DFT results

## Ti7C2O3N2 (R-3m)
r2SCAN results
shear modulus: 147 GPa
Young's modulus: 368 GPa

## trigonal Mg2PbSe3 (P-3m1)
r²SCAN+rVV10 results
shear modulus: 36.7 GPa
Young's modulus: 92.1 GPa

## perovskite AlSc3N
r2SCAN results
shear modulus: 93.8 GPa
Young's modulus: 222 GPa
experimental value: Young's modulus 249 GPa (cubic)

## hexagonal Laves phase Be2W
r2SCAN results
shear modulus: 185 GPa
Young's modulus: 438 GPa

## CoRh (Pm-3m)
r2SCAN results
shear modulus: 95 GPa
Young's modulus: 249 GPa

## TaIr (Cmcm)
PBE results
shear modulus: 93.3 GPa
Young's modulus: 250 GPa

## hexagonal PtY2Si3 (P6/mmm)
r2SCAN results
shear modulus: 74 GPa
Young's modulus: 184 GPa

## orthorhombic NiLuSi (Pnma)
r2SCAN results
shear modulus: 76.5 GPa
Young's modulus: 192 GPa

## tetragonal CdTl2GeTe4 (I-42m)
r²SCAN+rVV10 results
shear modulus: 13 GPa
Young's modulus: 35 GPa

## rhombohedral PbGeO3 (R-3)
r²SCAN+rVV10 results
shear modulus: 32 GPa
Young's modulus: 79 GPa

## tetragonal BeNiYSi2 (I-4m2)
r2SCAN results
shear modulus: 87 GPa
Young's modulus: 214 GPa

## tetragonal YOF
r2SCAN results
shear modulus: 57 GPa
Young's modulus: 149 GPa

## tetragonal GaMnPt2 (I4/mmm)
PBE results
shear modulus: 58.7 GPa
Young's modulus: 159 GPa

## MnP-type RhGe, non-spin-polarized
r2SCAN results
shear modulus: 64 GPa
Young's modulus: 170 GPa

## LiSnCl3 (R3c)
r²SCAN+rVV10 results
shear modulus: 7.2 GPa
Young's modulus: 18.9 GPa

## cubic RuPo2 (Pa-3)
r²SCAN+rVV10 results
shear modulus: 67 GPa
Young's modulus: 166 GPa